Computed values

DFT-PBEsol predicts that the point defect Au_Mg in Mg2SrH6 in P4/mmm (1-in-8 replacement) has a substitution energy of 2.43 eV. r²SCAN+rVV10 predicts that NbCs2I4F2 in I4/mmm has an energy of formation of -1.89 eV per atom. r²SCAN+rVV10 shifted to the HSE06 gap gives NpOBr4 in I4/m a calculated onset above band gap of 0.22 eV, an onset of direct absorption at 10 per μm of 2.12 eV, a direct absorption at 589 nm of 8.0 per μm and an efficiency of an ideal solar cell 0.5 μm thick by direct absorption of 20.8 %. r²SCAN with HSE06 band edges predicts that the point defect v_Cd in brannerite-type V2CdO6 has a transition level above valence band (+3/+2) of 0.76 eV, a transition level below conduction band (+3/+2) of 2.93 eV, a transition level above valence band (+2/-2) of 1.42 eV and a transition level below conduction band (+2/-2) of 2.27 eV. r²SCAN+rVV10 gives MnSbTe3 in Pnma a site moments (Mn) of 4.04 μB and a site moments (Sb) of 0.05 μB. DFT-r2SCAN gives RhPd2In3 in P4/mmm a states at the Fermi level per eV per atom of its element (Rh 4d) of 0.88, a states at the Fermi level per eV per atom of its element (Pd 4d) of 0.21, a states at the Fermi level per eV per atom of its element (In 5s) of 0.058 and a states at the Fermi level per eV per atom of its element (In 5p) of 0.28. DFT-HSE06 gives GaCsH in C2/m a calculated band gap of 0.00 eV. r²SCAN with HSE06 band edges predicts that Zr vacancy in Hf7ZrO16 in P1 has a transition level above valence band (+1/0) of 1.03 eV, a transition level below conduction band (+1/0) of 4.87 eV, a transition level above valence band (0/-1) of 1.58 eV, a transition level below conduction band (0/-1) of 4.32 eV, a transition level above valence band (-1/-3) of 1.66 eV and a transition level below conduction band (-1/-3) of 4.25 eV. r²SCAN+rVV10 gives the (10-17) facet of In3Te in R-3m a work function of 4.04 eV. DFT-r2SCAN gives ordered Ta1.5Nb1.5Pd in C2/m a width of hyperbolic range of 0.00 eV and a mean interband ε2 from 800 to 2500 nm of 55. DFT-r2SCAN gives Zr3HfMg3 in P63/m a colour CIELAB (L*) of 80, a colour CIELAB (a*) of -1, a colour CIELAB (b*) of -3 and a colour CIELAB (C*) of 3. DFT-r2SCAN predicts that Ba3Bi4O12 in Im-3m has a bulk modulus of 122 GPa. vdW-DF3-opt1 predicts that MgYAlSi2 in P3m1 has a density of states within about 0.2 eV of the Fermi level of 0.186 states/eV per atom. DFT-r2SCAN predicts that InCo2Fe in P4/mmm has an energy of formation of 0.07 eV per atom. DFT-PBEsol gives W2Mo8AlNi in P-1 a density of states within about 0.4 eV of the Fermi level of 0.848 states/eV per atom, a shear modulus (Hill average) of 104.0 GPa, a Young's modulus (Hill average) of 274.8 GPa, a highest zone-centre vibration of the computed cell of 340.3 cm⁻¹, an energy of mixing from WMo4Al and WMo4Ni in the C2/m structure of 6.698 meV/atom and a Poisson's ratio (Hill average) of 0.322. revPBE0 gives SrBr2 in Fm-3m (lattice parameters set to BaBr2 values) a lowest optical phonon at the zone centre (negative if imaginary) of 54.43 cm⁻¹. SOGGA gives the neutral point defect Sn_Au (10-fold site) in SnCu2Au2 in I4mm (25-atom simulation cell, with respect to the elemental phases) (remark: doubtful: it includes the strain energy of another functional's geometry) a defect formation energy of 0.00 eV. AM05 predicts that chalcopyrite MgSiP2 in I-42d has an energy of formation of -0.40 eV per atom. r²SCAN with hybrid band edges predicts that the interface between a-Sc0.9Si0.1O1.55 and 4H-SiC (remark: a learned potential made the glass; this method failed a lab check: barrier for electrons) has an electron barrier of 0.969 eV. DFT-r2SCAN gives Pd6ScAs in P4/mmm a quadrupole coupling size (As) of 11.5 MHz and a highest NQR line (As) of 5.76 MHz. r²SCAN+SOC predicts that the (001) surface of TaNb5Ru6 in Immm (12.6 Å film) has a work function of 4.47 eV. DFT-r2SCAN predicts that the (20-1) surface of CuInGaO4 in P2/m has a surface energy of 1.03 J/m². r²SCAN+rVV10 shifted to the HSE06 gap gives ScPbCsCl6 in P312 a refractive index at 589 nm (across c) of 1.79 and a refractive index at 589 nm (along c) of 1.73. DD-RSH-CAM predicts that the point defect Ge_Sb in ScGeSbO6 in P42nm (remark: further charges may be stable) has a transition level above valence band (0/-1) of 1.93 eV and a transition level below conduction band (0/-1) of 3.17 eV. r²SCAN+rVV10 gives TlLuGeSe3 in P21/m an energy above hull of 26 meV/atom, a cohesive energy of 4.27 eV/atom, a density of 6.84 g/cm³ and a formation energy with spin-orbit coupling of -1.055 eV/atom. OFR2 predicts that RuSc6Te2 in P-62m has a volume of 21.6 Å³ per atom. r²SCAN with HSE06 band edges gives the point defect Sn_Ca in ilmenite-type SnCaO3 (in the growth regime where the defect forms most readily) (remark: further charges may be stable) a formation energy with Fermi level in mid gap of -0.67 eV. DFT-r2SCAN predicts that BaAlH5 in Pna21 (at 300 K) has a lattice thermal conductivity (a) of 2.2 W/(m K), a lattice thermal conductivity (b) of 2.1 W/(m K) and a lattice thermal conductivity (c) of 2.8 W/(m K). DFT-r2SCAN gives the (101) facet of Ga6Sr5O14 in P21/c a surface ionization energy of 5.74 eV. PBEsol+SOC gives C15 W2Hf in Fd-3m a plasma energy of 4.7 eV, a root mean square Fermi speed of 0.60 ×10⁶ m/s, a coupling weighted logarithmic mean phonon energy of 17 meV, a coupling weighted root mean square phonon energy of 18 meV, a lambda times mean square phonon energy of 66 meV² and a phonon energy below which half of lambda lies of 18 meV. r²SCAN+U gives MgNiW2O8 in P1 (at 600 K) a cubic forces at classical thermal displacements percent of harmonic of 19, a four phonon percent of heat carrying phonons scattering of 10 and a tunnelling percent of conductivity of 18. r²SCAN and r²SCAN+rVV10 gives AlAgSiSe4 in I-4 (remark: signs depend on the cell's orientation) a Pockels coefficient (r41) of -2.94 pm/V, a Pockels coefficient (r63) of -2.37 pm/V, a Pockels coefficient (r51) of 0.25 pm/V and a Pockels coefficient (r13) of 0.22 pm/V.